First-principles data

formula	symmetry	functional	remark	result
sodalite-type Sr4Al6O12Se	-	DFT-r2SCAN	signs depend on the cell's orientation	electrons' part of the Pockels coefficient (r41) 0.48 pm/V
BaAg2GeTeS3	P1	r2SCAN and r2SCAN+rVV10	signs depend on the cell's orientation	electrons' part of the Pockels coefficient (r53) -0.31 pm/V; electrons' part of the Pockels coefficient (r43) -1.10 pm/V; electrons' part of the Pockels coefficient (r13) 1.66 pm/V; electrons' part of the Pockels coefficient (r23) -1.15 pm/V; electrons' part of the Pockels coefficient (r62) -0.77 pm/V; electrons' part of the Pockels coefficient (r33) 1.18 pm/V
CaAlO(BO3)	Ccc2	DFT-r2SCAN	signs depend on the cell's orientation	electrons' part of the Pockels coefficient (r33) 0.33 pm/V; electrons' part of the Pockels coefficient (r23) -0.16 pm/V; electrons' part of the Pockels coefficient (r13) -0.25 pm/V; electrons' part of the Pockels coefficient (r42) -0.16 pm/V; electrons' part of the Pockels coefficient (r51) -0.24 pm/V
BaSr3Zr4O12	Pm, no. 6	DFT-r2SCAN	signs depend on the cell's orientation	electrons' part of the Pockels coefficient (r33) 0.08 pm/V; electrons' part of the Pockels coefficient (r11) -0.11 pm/V; electrons' part of the Pockels coefficient (r42) 0.03 pm/V; electrons' part of the Pockels coefficient (r51) -0.02 pm/V; electrons' part of the Pockels coefficient (r31) 0.04 pm/V; electrons' part of the Pockels coefficient (r62) 0.02 pm/V
CdZnTe2	Cm, no. 8	r2SCAN and r2SCAN+rVV10	signs depend on the cell's orientation	electrons' part of the Pockels coefficient (r51) 2.74 pm/V; electrons' part of the Pockels coefficient (r13) 2.74 pm/V; electrons' part of the Pockels coefficient (r11) 1.92 pm/V; electrons' part of the Pockels coefficient (r21) -1.64 pm/V; electrons' part of the Pockels coefficient (r33) -1.68 pm/V; electrons' part of the Pockels coefficient (r62) -1.61 pm/V
Mg2SnSiN4	I-42m, no. 121	DFT-r2SCAN	signs depend on the cell's orientation	electrons' part of the Pockels coefficient (r41) -0.09 pm/V; electrons' part of the Pockels coefficient (r63) -0.08 pm/V